crystal	space group	functional	width of the hyperbolic frequency range [eV]	average interband contribution to Im(ε) in the 800–2500 nm range
Ga<sub>4</sub>Au<sub>3</sub>RhSr<sub>2</sub>	P-4m2	r2SCAN	0.00	43